First-principles data

HSE06 run on Sn2MoS3Te3 (space group P3m1) finished: average DOS within approximately ±0.2 eV of the Fermi level = 0.271 states/eV per atom
PBEsol run on monoclinic HgCdSn2Se4 (space group P2/m, #10), fixed Sn2CdHgS4 cell finished: average DOS within approximately ±0.2 eV of the Fermi level = 0.329 states/eV per atom